Calculated properties

compound; space group; functional; result
YAg3Zn8; P3m1; r2SCAN; "mean net atomic charge of Y from Bader analysis 1.61 e; mean net atomic charge of Ag from Bader analysis -0.22 e; mean net atomic charge of Zn from Bader analysis -0.12 e"
Co5Ga3; Cmmm, #65; r2SCAN; "mean net atomic charge of Co from Bader analysis -0.17 e; mean net atomic charge of Ga from Bader analysis 0.28 e"
Sr4AgAu3; Pmm2, #25; r2SCAN; "mean net atomic charge of Sr from Bader analysis 1.34 e; mean net atomic charge of Ag from Bader analysis -1.12 e; mean net atomic charge of Au from Bader analysis -1.41 e"
Nd2Be2SiO7; P-421m; r2SCAN; "mean net atomic charge of Nd from Bader analysis 2.25 e; mean net atomic charge of Be from Bader analysis 1.76 e; mean net atomic charge of Si from Bader analysis 3.31 e; mean net atomic charge of O from Bader analysis -1.62 e"
BaIrSi2; C2221, #20; r2SCAN; "mean net atomic charge of Ba from Bader analysis 1.20 e; mean net atomic charge of Ir from Bader analysis -1.79 e; mean net atomic charge of Si from Bader analysis 0.29 e"
Fr2NaInSb2; Ibam, #72; r2SCAN+rVV10; "mean net atomic charge of Fr from Bader analysis 0.68 e; mean net atomic charge of Na from Bader analysis 0.80 e; mean net atomic charge of In from Bader analysis 0.41 e; mean net atomic charge of Sb from Bader analysis -1.29 e"
C2H8N8O6; P-1; r2SCAN+rVV10; "mean net atomic charge of C from Bader analysis 1.00 e; mean net atomic charge of H from Bader analysis 0.54 e; mean net atomic charge of O from Bader analysis -0.63 e; mean net atomic charge of N from Bader analysis -0.32 e"
Hf4TiZn5; P4/mmm, #123; r2SCAN; "mean net atomic charge of Hf from Bader analysis 1.06 e; mean net atomic charge of Ti from Bader analysis 1.07 e; mean net atomic charge of Zn from Bader analysis -1.06 e"
Ba3PoSe2; P-3m1, #164; r2SCAN+rVV10; "mean net atomic charge of Ba from Bader analysis 1.42 e; mean net atomic charge of Po from Bader analysis -1.35 e; mean net atomic charge of Se from Bader analysis -1.45 e"
Au2NbVS4; P-6m2; r2SCAN; "mean net atomic charge of Au from Bader analysis 0.17 e; mean net atomic charge of Nb from Bader analysis 1.52 e; mean net atomic charge of V from Bader analysis 1.45 e; mean net atomic charge of S from Bader analysis -0.83 e"
BaPdF5; P-1, #2; r2SCAN; "mean net atomic charge of Ba from Bader analysis 1.77 e; mean net atomic charge of Pd from Bader analysis 1.49 e; mean net atomic charge of F from Bader analysis -0.65 e"
BaWN3; P1, #1; r2SCAN; "mean net atomic charge of Ba from Bader analysis 1.50 e; mean net atomic charge of W from Bader analysis 2.44 e; mean net atomic charge of N from Bader analysis -1.31 e"
cubic perovskite caesium calcium bromide; -; r2SCAN+rVV10; "mean net atomic charge of Cs from Bader analysis 0.88 e; mean net atomic charge of Ca from Bader analysis 1.55 e; mean net atomic charge of Br from Bader analysis -0.81 e"
YHfZn17; R3m, #160; r2SCAN; "mean net atomic charge of Y from Bader analysis 1.61 e; mean net atomic charge of Hf from Bader analysis 1.47 e; mean net atomic charge of Zn from Bader analysis -0.18 e"
Ni10GeB3; Fm-3m, #225; r2SCAN; "mean net atomic charge of Ni from Bader analysis 0.06 e; mean net atomic charge of Ge from Bader analysis 0.32 e; mean net atomic charge of B from Bader analysis -0.31 e"
LiCe2O2S2; C2/m, #12; r2SCAN; "mean net atomic charge of Li from Bader analysis 0.90 e; mean net atomic charge of Ce from Bader analysis 2.11 e; mean net atomic charge of O from Bader analysis -1.29 e; mean net atomic charge of S from Bader analysis -1.27 e"